{"compound": "orthorhombic ZnSiN₂", "space_group": "Pna2₁", "system": "nitrogen self-interstitial, defect formation energy minimized over growth conditions", "method": "r2SCAN with HSE06 band edges", "E_form at the VBM (q = +3) [eV]": 3.09, "E_form at the VBM (q = +2) [eV]": 2.90, "E_form at the VBM (q = +1) [eV]": 3.82, "E_form at the VBM (q = 0) [eV]": 5.99, "E_form at the VBM (q = -1) [eV]": 8.91, "E_form at the VBM (q = -2) [eV]": 14.09}
{"compound": "Sc₅SeS₅", "space_group": "C2/m", "method": "r²SCAN", "remark": "metallic, and in good metals electrons carry most of the heat", "Wiedemann–Franz estimate of the electron thermal conductivity in PBEsol at 300 K [W/(m·K)]": 26, "Pugh's ratio B/G": 1.53, "longitudinal sound velocity [km s⁻¹]": 6.71, "shear-wave speed c_s [km s⁻¹]": 3.96, "average sound velocity [km s⁻¹]": 4.39, "Debye temperature θ_D [K]": 484, "minimum lattice thermal conductivity [W/(m·K)]": 1.1}